tetragonal Au1 Ga1 Mg2 Se4 [I$\bar{4}$2m], n-type conduction; r2SCAN with spin–orbit coupling; (PF/τ)_max (300 K): 1.5 ×10¹⁰ W/(m K² s); (PF/τ)_max (600 K): 4.2 ×10¹⁰ W/(m K² s); (PF/τ)_max (900 K): 7.5 ×10¹⁰ W/(m K² s)
rock-salt ScAs [Fm-3m], electrons; HSE06 with spin–orbit coupling; (PF/τ)_max (300 K): 1.1 ×10¹⁰ W/(m K² s); (PF/τ)_max (600 K): 4.2 ×10¹⁰ W/(m K² s); (PF/τ)_max (900 K): 9.1 ×10¹⁰ W/(m K² s)
triclinic F12 Sb2 Zn1 [P$\bar{1}$], n-type conduction; r2SCAN with spin–orbit coupling; (PF/τ)_max (300 K): 3.4 ×10¹⁰ W/(m K² s); (PF/τ)_max (600 K): 9.2 ×10¹⁰ W/(m K² s); (PF/τ)_max (900 K): 16 ×10¹⁰ W/(m K² s)
trigonal In1 O8 Rb1 W2 [P$\bar{3}$m1], n-type conduction; r2SCAN with spin–orbit coupling (remark: The electrons are so heavy that they may hop rather than move in bands, which the calculation assumes); (PF/τ)_max (300 K): 11 ×10¹⁰ W/(m K² s); (PF/τ)_max (600 K): 8.2 ×10¹⁰ W/(m K² s); (PF/τ)_max (900 K): 7.0 ×10¹⁰ W/(m K² s)
orthorhombic Rb2 Se2 Te1 [Cmc2$_{1}$], p-type conduction; r2SCAN with spin–orbit coupling (remark: The undoped crystal's own electrons and holes change the coefficient by 10 μV/K or more up to 10¹⁹ per cm³ at 900 K, and the second set's often at heavier doping and lower temperature too. Those values hang on the gap, and on giving electrons and holes the same relaxation time. r2SCAN usually makes a gap too narrow. HSE06 gives these bands a gap of 1.41 eV); (PF/τ)_max (300 K): 8.9 ×10¹⁰ W/(m K² s); (PF/τ)_max (600 K): 17 ×10¹⁰ W/(m K² s); (PF/τ)_max (900 K): 21 ×10¹⁰ W/(m K² s)
SrCuAs [P63/mmc], holes; r2SCAN with spin–orbit coupling (remark: The undoped crystal's own electrons and holes change the coefficient by 10 μV/K or more up to 10¹⁹ per cm³ at 300 K, up to 10¹⁹ at 600 K and up to 10²⁰ at 900 K, and the second set's often at heavier doping and lower temperature too. Those values hang on the gap, and on giving electrons and holes the same relaxation time. r2SCAN usually makes a gap too narrow. HSE06 gives these bands a gap of 0.49 eV); (PF/τ)_max (300 K): 4.8 ×10¹⁰ W/(m K² s); (PF/τ)_max (600 K): 13 ×10¹⁰ W/(m K² s); (PF/τ)_max (900 K): 23 ×10¹⁰ W/(m K² s)
orthorhombic In2 Te3 [Imm2], p-type conduction; HSE06 with spin–orbit coupling; (PF/τ)_max (300 K): 8.4 ×10¹⁰ W/(m K² s); (PF/τ)_max (600 K): 18 ×10¹⁰ W/(m K² s); (PF/τ)_max (900 K): 25 ×10¹⁰ W/(m K² s)
geikielite (MgTiO$_{3}$), n-type conduction; r2SCAN with spin–orbit coupling (remark: The electrons are so heavy that they may hop rather than move in bands, which the calculation assumes); (PF/τ)_max (300 K): 28 ×10¹⁰ W/(m K² s); (PF/τ)_max (600 K): 33 ×10¹⁰ W/(m K² s); (PF/τ)_max (900 K): 32 ×10¹⁰ W/(m K² s)
orthorhombic As1 Au1 Te1 [Pca2$_{1}$], n-type conduction; HSE06 with spin–orbit coupling; maximum S²σ/τ at 300 K for abs(S) ≥ 100 μV/K: 6.2 ×10¹⁰ W/(m K² s); maximum S²σ/τ at 600 K for abs(S) ≥ 100 μV/K: 29 ×10¹⁰ W/(m K² s)
tetragonal ordered Mg$_{0.5}$Cd$_{0.5}$SnAs$_{2}$ [I$\bar{4}$], n-type conduction; HSE06 with spin–orbit coupling; maximum S²σ/τ at 900 K for abs(S) ≥ 100 μV/K: 4.8 ×10¹⁰ W/(m K² s)
cubic F6 Ga1 Sc1 [Fm$\bar{3}$m], n-type conduction; HSE06 with spin–orbit coupling; (PF/τ)_max (300 K): 11 ×10¹⁰ W/(m K² s)
monoclinic Ag2 Bi1 S4 Sc1 [P2/m], p-type conduction; r2SCAN with spin–orbit coupling (remark: The undoped crystal's own electrons and holes change the coefficient by 10 μV/K or more up to 10¹⁸ per cm³ at 900 K, and the second set's often at heavier doping and lower temperature too. Those values hang on the gap, and on giving electrons and holes the same relaxation time. r2SCAN usually makes a gap too narrow. HSE06 gives these bands a gap of 1.15 eV); maximum S²σ/τ at 300 K for abs(S) ≥ 100 μV/K: 22 ×10¹⁰ W/(m K² s)
tetragonal Ba3 Hf2 Se7 [I4/mmm], n-type conduction; HSE06 with spin–orbit coupling; (PF/τ)_max (300 K): 5.8 ×10¹⁰ W/(m K² s); (PF/τ)_max (600 K): 14 ×10¹⁰ W/(m K² s); (PF/τ)_max (900 K): 22 ×10¹⁰ W/(m K² s)
Ca4Sb2S [I-42d], electrons; HSE06 with spin–orbit coupling; (PF/τ)_max (300 K): 12 ×10¹⁰ W/(m K² s); (PF/τ)_max (600 K): 29 ×10¹⁰ W/(m K² s); (PF/τ)_max (900 K): 39 ×10¹⁰ W/(m K² s)
monoclinic As1 S1 Se1 [C2/m], n-type conduction; HSE06 with spin–orbit coupling; maximum S²σ/τ at 300 K for abs(S) ≥ 100 μV/K: 5.1 ×10¹⁰ W/(m K² s); maximum S²σ/τ at 600 K for abs(S) ≥ 100 μV/K: 17 ×10¹⁰ W/(m K² s); maximum S²σ/τ at 900 K for abs(S) ≥ 100 μV/K: 40 ×10¹⁰ W/(m K² s)
Ga4SnSb2Te [I-42m], holes; HSE06 with spin–orbit coupling; (PF/τ)_max (300 K): 4.4 ×10¹⁰ W/(m K² s); (PF/τ)_max (600 K): 17 ×10¹⁰ W/(m K² s); (PF/τ)_max (900 K): 35 ×10¹⁰ W/(m K² s)